Calculated properties

Crystal, Symmetry, System, Theory, Remark, Result, experimental value
ungemachite (K3Na8Fe(NO3)2(SO4)6·6H2O), -, -, r2SCAN+U+rVV10, -, G 16.4 GPa; E 42.3 GPa; Poisson's ratio ν 0.29; calculated density 2.35 g/cm³; bulk modulus −V(∂P/∂V) 34.4 GPa; universal anisotropy factor A_U 0.28, "density = 2.259 g/cm³ (ungemachite, calculated from X-ray cell)"
Ta2Co5ZnB2, #127, -, r2SCAN, -, bulk modulus B 231 GPa, -
Fr2RuO2F4, #12, -, r2SCAN, -, V_zz(Fr) -5.68 ×10²¹ V/m²; asymmetry parameter η of the Fr EFG tensor 0.79; V_zz(Ru) -12.5 ×10²¹ V/m²; asymmetry parameter η of the Ru EFG tensor 0.03; magnitude of the Ru quadrupole coupling constant 139 MHz; highest nuclear quadrupole resonance frequency of ruthenium 41.8 MHz, -
NdBeSiBN4, #159, (10-10) surface, r2SCAN, -, surface energy γ 1.59 J/m2, -
Pd4In3, #148, -, HSE06, -, calculated band gap E_g 0.00 eV, -
Sr3AlSb3, #64, "Si_Al, under the most favorable growth conditions for the defect", r2SCAN+rVV10 with HSE06 band edges, -, "defect formation energy ΔH_D,q (q = +1, E_F = E_V) 0.07 eV; defect formation energy ΔH_D,q (q = 0, E_F = E_V) 0.90 eV; defect formation energy ΔH_D,q (q = -1, E_F = E_V) 1.94 eV", -
Pb5Bi17O23(PO4)5, #8, -, r2SCAN, -, effective mass m_n* for electrons 13° away from the c axis 0.41 m_0; electron effective mass along b 0.55 m_0; m_e* at 13° from the (100) plane normal 0.76 m_0, -
C3H10BF4N, #11, -, r2SCAN+rVV10, -, elastic modulus c44 6.2 GPa; elastic modulus c55 9.8 GPa; elastic modulus c66 9.0 GPa; elastic modulus c15 -1.2 GPa; elastic modulus c25 0.5 GPa; elastic modulus c35 3.9 GPa, -
ScHfNiSi2, #12, -, r2SCAN, -, Sc 3d PDOS at E_F (states/eV/Sc atom) 0.45; Hf 5d PDOS at E_F (states/eV/Hf atom) 0.57; Ni 3d PDOS at E_F (states/eV/Ni atom) 0.46; Si 3p PDOS at E_F (states/eV/Si atom) 0.18, -
YNiGa3Al, #63, -, r2SCAN, -, ρλ figure of merit along the worst transport axis 30.0 ×10⁻¹⁶ Ω m², -
silver(I) dichromate, #12, -, r2SCAN shifted to the HSE06 gap, -, long-wavelength limit of the optical refractive index n_∞ 2.59; high-frequency dielectric constant 6.69; optical constant n at 589 nm 3.52; birefringence in the long-wavelength limit 0.360; optical anisotropy Δn (589 nm) 1.013; threshold energy for direct absorption of 1 per micrometer 2.14 eV, -
IrPdSb6, #12, -, r2SCAN+rVV10, -, ⟨V_Bader⟩(Ir) 22.9 Å3; ⟨V_Bader⟩(Pd) 20.1 Å3; ⟨V_Bader⟩(Sb) 26.9 Å3, -
ML α-In2Se3 (octahedral In down) in contact with RhTe2, -, -, r2SCAN+rVV10, -, ideal work of separation (unrelaxed) 0.325 J/m2; equilibrium interlayer distance d_eq 3.215 Å; contact work function 5.155 eV; vacuum-level shift ΔE_vac upon sheet adsorption -1.150 eV, -
Th6Mn23-type Y6Fe23, -, -, r2SCAN, -, color coordinate L* 77; colour parameter a* 1; CIE b* 0.00; CIELAB chroma C* 1, -
lanthanum trifluoride, #194, -, r2SCAN shifted to the HSE06 gap, -, "ordinary refractive index at 589 nm 1.59; n (E ∥ c, λ = 589 nm) 1.60", "LaF3 (P-3c1): refractive index = 1.6 (single crystal, at 1064 nm, in the basal plane), refractive index = 1.6487 (at 253.65 nm, along c)"
"amorphous iron-cobalt-phosphorus (72 at.% Fe, 17 at.% Co and 11 at.% P)", -, -, r2SCAN, a learned potential made the glass; some cells are partly ordered, mass density (ρ) 7.52 g/cm³, -
Ruddlesden–Popper Na2La2Ti3O10, -, -, r2SCAN, -, m_e* in the ab plane 0.44 m_0, -
HgBeTe2, #8, holes, HSE06 + SOC, -, highest power factor normalised by the relaxation time at 300 K with a Seebeck coefficient of magnitude no less than 100 microvolts per K 2.9 ×10¹⁰ W/(m K² s); highest power factor normalised by the relaxation time at 600 K with a Seebeck coefficient of magnitude no less than 100 microvolts per K 13 ×10¹⁰ W/(m K² s), -
PdGa, P213, -, r2SCAN + SOC, "The undoped crystal's own electrons and holes change the coefficient by 10 μV/K or more up to 10²¹ per cm³ at 300 K, up to 10²¹ at 600 K and up to 10²¹ at 900 K, and the second set's often at heavier doping and lower temperature too. Those values hang on the overlap, and on giving electrons and holes the same relaxation time. HSE06 gives these bands no gap", Seebeck coefficient at zero doping and T = 300 K 8 μV/K; Seebeck coefficient at zero doping and T = 600 K 16 μV/K; Seebeck coefficient at zero doping and T = 900 K 20 μV/K, -
P63/mmc GaSe(0001) on I-42d CuInS2(101), -, -, r2SCAN+rVV10 with HSE06 band edges, -, ΔE_v (film relative to the substrate) 0.366 eV; ΔE_c (film relative to the substrate) 0.971 eV, -
Co3Ge, #63, -, r2SCAN, "metallic, and in good metals electrons carry most of the heat", B/G 2.64; longitudinal sound velocity 5.62 km/s; transverse sound velocity 2.82 km/s; average elastic wave velocity v_m 3.16 km/s; θ_D 420 K; minimal lattice thermal conductivity (k_min) 1.2 W/m·K, -
TlPbCuAs2S5, #2, -, r2SCAN, -, magnitude of the Cu quadrupole coupling constant 39.3 MHz; highest nuclear quadrupole resonance frequency of copper 19.9 MHz, -
ZrTi2Pt2NiGe3, #44, -, HSE06, -, calculated band gap E_g 1.15 eV, -
Cu2MgGeSe4, #82, -, HSE06, -, calculated direct band gap 1.390 eV; direction-averaged hole mass m_h (harmonic mean) 0.397 m_0, -
ordered Mg0.5Hg0.5SeO4, #12, -, r2SCAN, -, calculated band gap E_g 2.59 eV, -
Pb6SSe5, #12, "biaxial ε_∥ = -1%, (100) plane", TPSS, -, calculated band gap E_g 0.25 eV, -
tetragonal BaZn2As2, -, -, r2SCAN, -, G 27.6 GPa; E 71.0 GPa; Poisson's ratio ν 0.28; calculated density 6.02 g/cm³; bulk modulus −V(∂P/∂V) 54.4 GPa; universal anisotropy factor A_U 1.0, -
NiRhPt2, #65, -, r2SCAN, -, Ni spin moment magnitude (with SOC) 1.08 μB; Rh spin moment magnitude (with SOC) 0.32 μB; Pt spin moment magnitude (with SOC) 0.20 μB; total spin magnetic moment with spin-orbit coupling 1.70 μB per formula unit, -
ordered BaW0.5Mo0.5O4, #82, -, PET-OMat-S (machine-learned potential), -, V/N 17.6 Å^3/atom, -
LiPbUCl6, #163, -, HSE06, -, calculated band gap E_g 2.59 eV, -
Ca5Pd2Au, #140, "(1 1 0) surface, terminated by a half-occupied layer of Pd, with 2 Ca beneath and, on the other side, terminated by a half-occupied layer of Pd, with Ca4Pd2 beneath", r2SCAN, -, "mean surface energy γ 0.81 J/m2; average of the principal surface stresses (mean of both faces, tension positive) 0.3 N/m", -
LaGa2Sn, P4/mmm, -, r2SCAN, -, E_f -0.51 eV/atom, -